We ran HSE06 + SOC on holes in ThCN (C2/m) and found that its peak relaxation-time-normalized power factor at 300 K is 16 ×10¹⁰ W/(m K² s), its peak relaxation-time-normalized power factor at 600 K is 32 ×10¹⁰ W/(m K² s) and its peak relaxation-time-normalized power factor at 900 K is 46 ×10¹⁰ W/(m K² s).
We ran r²SCAN + SOC on p-type carriers in YAgTe$_{2}$ (P$\bar{4}$2$_{1}$m, No. 113) (remark: The undoped crystal's own electrons and holes change the coefficient by 10 μV/K or more up to 10¹⁸ per cm³ at 900 K, and the second set's often at heavier doping and lower temperature too. Those values hang on the gap, and on giving electrons and holes the same relaxation time. r2SCAN usually makes a gap too narrow. HSE06 gives these bands a gap of 1.38 eV) and found that its peak relaxation-time-normalized power factor at 300 K with S at least 100 μV K⁻¹ in absolute value is 6.0 ×10¹⁰ W/(m K² s) and its peak relaxation-time-normalized power factor at 600 K with S at least 100 μV K⁻¹ in absolute value is 21 ×10¹⁰ W/(m K² s).
When p-type carriers in Ca$_{4}$Mg[B$_{4}$O$_{6}$(OH)$_{6}$](CO$_{3}$)$_{2}$ (C2/m, No. 12) is calculated with r²SCAN + SOC (remark: The holes are so heavy that they may hop rather than move in bands, which the calculation assumes), the peak relaxation-time-normalized power factor at 300 K is 5.4 ×10¹⁰ W/(m K² s), the peak relaxation-time-normalized power factor at 600 K is 7.0 ×10¹⁰ W/(m K² s) and the peak relaxation-time-normalized power factor at 900 K is 8.0 ×10¹⁰ W/(m K² s).
When p-type carriers in Ti$_{3}$O$_{5}$(SeO$_{3}$) (P1, No. 1) is calculated with HSE06 + SOC, the peak relaxation-time-normalized power factor at 300 K is 12 ×10¹⁰ W/(m K² s), the peak relaxation-time-normalized power factor at 600 K is 17 ×10¹⁰ W/(m K² s) and the peak relaxation-time-normalized power factor at 900 K is 17 ×10¹⁰ W/(m K² s).
We ran r²SCAN + SOC on electrons in Zn2Te3O8 (C2/c) and found that its peak relaxation-time-normalized power factor at 300 K is 19 ×10¹⁰ W/(m K² s), its peak relaxation-time-normalized power factor at 600 K is 25 ×10¹⁰ W/(m K² s) and its peak relaxation-time-normalized power factor at 900 K is 28 ×10¹⁰ W/(m K² s).
We ran r²SCAN + SOC on electrons in SrCa5O6 (C2/m) and found that its peak relaxation-time-normalized power factor at 300 K is 11 ×10¹⁰ W/(m K² s), its peak relaxation-time-normalized power factor at 600 K is 32 ×10¹⁰ W/(m K² s) and its peak relaxation-time-normalized power factor at 900 K is 55 ×10¹⁰ W/(m K² s).
When holes in Ag2CdGeS4 (Pmn21) is calculated with r²SCAN + SOC (remark: The undoped crystal's own electrons and holes change the coefficient by 10 μV/K or more up to 10¹⁸ per cm³ at 900 K, and the second set's often at heavier doping and lower temperature too. Those values hang on the gap, and on giving electrons and holes the same relaxation time. r2SCAN usually makes a gap too narrow. HSE06 gives these bands a gap of 1.75 eV), the peak relaxation-time-normalized power factor at 300 K is 9.2 ×10¹⁰ W/(m K² s), the peak relaxation-time-normalized power factor at 600 K is 24 ×10¹⁰ W/(m K² s) and the peak relaxation-time-normalized power factor at 900 K is 35 ×10¹⁰ W/(m K² s).
When p-type carriers in yttrium dititanate (C2/m, No. 12) is calculated with r²SCAN + SOC, the peak relaxation-time-normalized power factor at 300 K is 14 ×10¹⁰ W/(m K² s), the peak relaxation-time-normalized power factor at 600 K is 25 ×10¹⁰ W/(m K² s) and the peak relaxation-time-normalized power factor at 900 K is 29 ×10¹⁰ W/(m K² s).
When p-type carriers in BaNiC$_{2}$ (Amm2, No. 38) is calculated with HSE06 + SOC, the peak relaxation-time-normalized power factor at 300 K with S at least 100 μV K⁻¹ in absolute value is 6.3 ×10¹⁰ W/(m K² s).
We ran r²SCAN + SOC on electron carriers in Y$_{4}$Hf$_{3}$O$_{12}$ (P$\bar{1}$, No. 2) and found that its peak relaxation-time-normalized power factor at 300 K is 6.5 ×10¹⁰ W/(m K² s), its peak relaxation-time-normalized power factor at 600 K is 9.1 ×10¹⁰ W/(m K² s) and its peak relaxation-time-normalized power factor at 900 K is 10 ×10¹⁰ W/(m K² s).
We ran HSE06 + SOC on electrons in Ca2Bi2Se5 (P-3m1) and found that its peak relaxation-time-normalized power factor at 600 K with S at least 100 μV K⁻¹ in absolute value is 5.7 ×10¹⁰ W/(m K² s).
We ran r²SCAN + SOC on p-type carriers in NaPdPS$_{4}$ (I4/mcm, No. 140) (remark: The undoped crystal's own electrons and holes change the coefficient by 10 μV/K or more up to 10¹⁸ per cm³ at 900 K, and the second set's often at heavier doping and lower temperature too. Those values hang on the gap, and on giving electrons and holes the same relaxation time. r2SCAN usually makes a gap too narrow. HSE06 gives these bands a gap of 2.25 eV) and found that its peak relaxation-time-normalized power factor at 300 K is 5.4 ×10¹⁰ W/(m K² s), its peak relaxation-time-normalized power factor at 600 K is 16 ×10¹⁰ W/(m K² s) and its peak relaxation-time-normalized power factor at 900 K is 23 ×10¹⁰ W/(m K² s).
We ran r²SCAN + SOC on electron carriers in Ag$_{2}$TiTeO$_{6}$ (R3, No. 146) and found that its peak relaxation-time-normalized power factor at 300 K with S at least 100 μV K⁻¹ in absolute value is 3.4 ×10¹⁰ W/(m K² s).
When electron carriers in Sr$_{2}$CaMoO$_{6}$ (Pmmn, No. 59) is calculated with HSE06 + SOC, the peak relaxation-time-normalized power factor at 300 K is 15 ×10¹⁰ W/(m K² s), the peak relaxation-time-normalized power factor at 600 K is 40 ×10¹⁰ W/(m K² s) and the peak relaxation-time-normalized power factor at 900 K is 55 ×10¹⁰ W/(m K² s).
We ran HSE06 + SOC on holes in Cd2P3Cl (C2/c) and found that its peak relaxation-time-normalized power factor at 300 K is 5.8 ×10¹⁰ W/(m K² s), its peak relaxation-time-normalized power factor at 600 K is 18 ×10¹⁰ W/(m K² s) and its peak relaxation-time-normalized power factor at 900 K is 29 ×10¹⁰ W/(m K² s).
When electrons in Ag2SnSiTe4 (Fmm2) is calculated with r²SCAN + SOC (remark: The undoped crystal's own electrons and holes change the coefficient by 10 μV/K or more up to 10¹⁸ per cm³ at 600 K and up to 10¹⁹ at 900 K, and the second set's often at heavier doping and lower temperature too. Those values hang on the gap, and on giving electrons and holes the same relaxation time. r2SCAN usually makes a gap too narrow. HSE06 gives these bands a gap of 0.70 eV), the peak relaxation-time-normalized power factor at 300 K with S at least 100 μV K⁻¹ in absolute value is 2.0 ×10¹⁰ W/(m K² s).
When electron carriers in MgAu$_{2}$F$_{8}$ (P2$_{1}$/c, No. 14) is calculated with r²SCAN + SOC, the peak relaxation-time-normalized power factor at 300 K is 21 ×10¹⁰ W/(m K² s), the peak relaxation-time-normalized power factor at 600 K is 33 ×10¹⁰ W/(m K² s) and the peak relaxation-time-normalized power factor at 900 K is 35 ×10¹⁰ W/(m K² s).
We ran HSE06 + SOC on electrons in Mg2Ta2O7 (P-1) and found that its peak relaxation-time-normalized power factor at 300 K is 12 ×10¹⁰ W/(m K² s), its peak relaxation-time-normalized power factor at 600 K is 24 ×10¹⁰ W/(m K² s) and its peak relaxation-time-normalized power factor at 900 K is 27 ×10¹⁰ W/(m K² s).
When p-type carriers in 6H-perovskite Ba$_{3}$MgSb$_{2}$O$_{9}$ is calculated with r²SCAN + SOC, the peak relaxation-time-normalized power factor at 300 K is 11 ×10¹⁰ W/(m K² s), the peak relaxation-time-normalized power factor at 600 K is 21 ×10¹⁰ W/(m K² s) and the peak relaxation-time-normalized power factor at 900 K is 27 ×10¹⁰ W/(m K² s).
We ran HSE06 + SOC on holes in AlSiSe (R-3m) and found that its peak relaxation-time-normalized power factor at 300 K with S at least 100 μV K⁻¹ in absolute value is 6.8 ×10¹⁰ W/(m K² s) and its peak relaxation-time-normalized power factor at 600 K with S at least 100 μV K⁻¹ in absolute value is 21 ×10¹⁰ W/(m K² s).
When p-type carriers in ordered PtSe$_{0.25}$S$_{0.75}$ (P$\bar{4}$m2, No. 115) is calculated with HSE06 + SOC, the peak relaxation-time-normalized power factor at 300 K is 24 ×10¹⁰ W/(m K² s), the peak relaxation-time-normalized power factor at 600 K is 63 ×10¹⁰ W/(m K² s) and the peak relaxation-time-normalized power factor at 900 K is 96 ×10¹⁰ W/(m K² s).
When electron carriers in CsIOF$_{4}$ (Pnma, No. 62) is calculated with HSE06 + SOC (remark: The electrons are so heavy that they may hop rather than move in bands, which the calculation assumes), the peak relaxation-time-normalized power factor at 300 K is 7.8 ×10¹⁰ W/(m K² s), the peak relaxation-time-normalized power factor at 600 K is 10 ×10¹⁰ W/(m K² s) and the peak relaxation-time-normalized power factor at 900 K is 9.8 ×10¹⁰ W/(m K² s).
We ran r²SCAN + SOC on holes in Sr3InRhO6 (R-3c) and found that its peak relaxation-time-normalized power factor at 300 K is 14 ×10¹⁰ W/(m K² s), its peak relaxation-time-normalized power factor at 600 K is 15 ×10¹⁰ W/(m K² s) and its peak relaxation-time-normalized power factor at 900 K is 15 ×10¹⁰ W/(m K² s).
We ran r²SCAN + SOC on electron carriers in MgBeS$_{2}$ (I$\bar{4}$2d, No. 122) and found that its peak relaxation-time-normalized power factor at 300 K is 3.6 ×10¹⁰ W/(m K² s), its peak relaxation-time-normalized power factor at 600 K is 14 ×10¹⁰ W/(m K² s) and its peak relaxation-time-normalized power factor at 900 K is 30 ×10¹⁰ W/(m K² s).
We ran HSE06 + SOC on p-type carriers in SrLa$_{2}$Se$_{4}$ (I$\bar{4}$2d, No. 122) and found that its peak relaxation-time-normalized power factor at 300 K with S at least 100 μV K⁻¹ in absolute value is 7.8 ×10¹⁰ W/(m K² s).
We ran r²SCAN + SOC on electron carriers in AgMgVO$_{4}$ (Pnma, No. 62) and found that its peak relaxation-time-normalized power factor at 300 K is 10 ×10¹⁰ W/(m K² s), its peak relaxation-time-normalized power factor at 600 K is 14 ×10¹⁰ W/(m K² s) and its peak relaxation-time-normalized power factor at 900 K is 13 ×10¹⁰ W/(m K² s).
When holes in Li2GeF6 (P42/mnm) is calculated with r²SCAN + SOC, the peak relaxation-time-normalized power factor at 300 K is 6.2 ×10¹⁰ W/(m K² s), the peak relaxation-time-normalized power factor at 600 K is 14 ×10¹⁰ W/(m K² s) and the peak relaxation-time-normalized power factor at 900 K is 17 ×10¹⁰ W/(m K² s).
We ran HSE06 + SOC on electron carriers in indium(III) fluoride (Pm$\bar{3}$m, No. 221) and found that its peak relaxation-time-normalized power factor at 300 K is 2.7 ×10¹⁰ W/(m K² s), its peak relaxation-time-normalized power factor at 600 K is 7.7 ×10¹⁰ W/(m K² s) and its peak relaxation-time-normalized power factor at 900 K is 14 ×10¹⁰ W/(m K² s).
We ran r²SCAN + SOC on electron carriers in InNbB$_{2}$O$_{6}$ (Pmn2$_{1}$, No. 31) and found that its peak relaxation-time-normalized power factor at 300 K is 9.5 ×10¹⁰ W/(m K² s), its peak relaxation-time-normalized power factor at 600 K is 29 ×10¹⁰ W/(m K² s) and its peak relaxation-time-normalized power factor at 900 K is 46 ×10¹⁰ W/(m K² s).
We ran r²SCAN + SOC on holes in defect chalcopyrite HgGa2S4 (I-4) and found that its peak relaxation-time-normalized power factor at 300 K is 30 ×10¹⁰ W/(m K² s), its peak relaxation-time-normalized power factor at 600 K is 54 ×10¹⁰ W/(m K² s) and its peak relaxation-time-normalized power factor at 900 K is 62 ×10¹⁰ W/(m K² s).
When p-type carriers in α-samarium metaborate is calculated with r²SCAN + SOC, the peak relaxation-time-normalized power factor at 300 K is 12 ×10¹⁰ W/(m K² s), the peak relaxation-time-normalized power factor at 600 K is 26 ×10¹⁰ W/(m K² s) and the peak relaxation-time-normalized power factor at 900 K is 34 ×10¹⁰ W/(m K² s).
When p-type carriers in ordered Hg$_{0.5}$Zn$_{0.5}$S (I$\bar{4}$2d, No. 122) is calculated with r²SCAN + SOC (remark: The undoped crystal's own electrons and holes change the coefficient by 10 μV/K or more up to 10¹⁸ per cm³ at 900 K, and the second set's often at heavier doping and lower temperature too. Those values hang on the gap, and on giving electrons and holes the same relaxation time. r2SCAN usually makes a gap too narrow. HSE06 gives these bands a gap of 1.62 eV), the peak relaxation-time-normalized power factor at 300 K is 14 ×10¹⁰ W/(m K² s), the peak relaxation-time-normalized power factor at 600 K is 40 ×10¹⁰ W/(m K² s) and the peak relaxation-time-normalized power factor at 900 K is 70 ×10¹⁰ W/(m K² s).